Mg3PoO6 (R-3) was studied in r²SCAN shifted to the HSE06 gap, where its refractive index at long wavelengths equals 1.93, its electronic permittivity equals 3.71, its refractive index at 589 nm equals 1.99, its birefringence at long wavelengths equals 0.007, its birefringence at 589 nm equals 0.014 and its Abbe number equals 17.
Within PBEsol+SOC, CoNi2Cu (R-3m) is found to have a density of states within about 0.2 eV of the Fermi level of 1.091 states/eV per atom, a largest spin moment on one atom of 1.670 μB and a largest orbital moment on one atom, in size of 0.079 μB.